{"compound": "Nb2Co7", "space_group": "C2/m, No. 12", "system": "(001) surface, 11.7 Å thick layer", "method": "PBEsol+DMFT", "electronic heat capacity coefficient γ [mJ/(mol K²)]": 87.381}
{"compound": "V2MoS6", "space_group": "P-1, No. 2", "system": "lattice fixed to that of V2MoSe6", "method": "PBEsol+DMFT", "electronic heat capacity coefficient γ [mJ/(mol K²)]": 34.965}
{"compound": "ordered Mo0.5W0.5Pt2", "space_group": "Pmmn, No. 59", "system": "2/2 SL", "method": "PBEsol+DMFT", "electronic heat capacity coefficient γ [mJ/(mol K²)]": 4.275}
{"compound": "tricobalt boride (Co3B)", "space_group": "I-42m, No. 121", "measured": "Co3B (Pnma): Sommerfeld coefficient = 21.148 mJ/(mol K²)", "method": "PBEsol+DMFT", "electronic heat capacity coefficient γ [mJ/(mol K²)]": 39.464}
{"compound": "Fe3CoAl4", "space_group": "P4/mmm", "system": "at 2 GPa", "method": "PBEsol+DMFT", "electronic heat capacity coefficient γ [mJ/(mol K²)]": 34.704}
{"compound": "VIr2Co", "space_group": "Pmmn, No. 59", "method": "PBEsol+DMFT", "electronic heat capacity coefficient γ [mJ/(mol K²)]": 9.836}
{"compound": "ordered Ta0.75Nb0.25", "space_group": "Fm-3m, No. 225", "method": "PBEsol+DMFT", "electronic heat capacity coefficient γ [mJ/(mol K²)]": 3.259}
{"compound": "Sc3CoAl3Sn2", "space_group": "P-62m, No. 189", "system": "(10-10) surface, 6.0 Å thick layer", "method": "PBEsol+DMFT", "electronic heat capacity coefficient γ [mJ/(mol K²)]": 19.305}